Calculated properties

r²SCAN+rVV10 run on Li2BaSiSe4 (I-42m, tetragonal), absolute temperature 300 K finished: κ_L = 3.0 W/mK, κ_lat without phonon-isotope scattering = 3.0 W/mK, κ_L at 100 nm grain size = 2.1 W/mK, thermal diffusivity of the lattice = 1.9 mm²/s, constant-volume volumetric heat capacity ρc_v = 1.52 MJ/(m³ K), heat-capacity-weighted anharmonic phonon linewidth as a percentage of frequency = 2.2
r²SCAN+rVV10 run on Ba2YScS5 (Cmc2_1, orthorhombic), absolute temperature 300 K finished: κ_L = 2.2 W/mK, κ_lat without phonon-isotope scattering = 2.2 W/mK, κ_L at 100 nm grain size = 1.6 W/mK, thermal diffusivity of the lattice = 1.5 mm²/s, constant-volume volumetric heat capacity ρc_v = 1.48 MJ/(m³ K), heat-capacity-weighted anharmonic phonon linewidth as a percentage of frequency = 2.0